When the (11-22) facet of thallium silver cadmium telluride (TlAgCd<sub>2</sub>Te<sub>3</sub>) (No. 194) is calculated with r2SCAN+rVV10, the surface formation energy is 0.32 J/m^2. When the (11-20) facet of Ge<sub>2</sub>Te<sub>3</sub> (No. 166) (6.1 Å film) is calculated with SevenNet-l3i5 (machine-learned potential), the surface formation energy is 0.25 J/m^2.